Mn3Pb3Se5Te (space group P3m1) / DFT-PBEsol / volume of the conventional unit cell (12 atoms): 288.4 Å³ / volume per atom: 24.04 Å³
CuKH3 (space group P6_3/mmc) / PET-OMat-S (machine-learned potential) / volume of the conventional unit cell (10 atoms): 130.4 Å³ / volume per atom: 13.04 Å³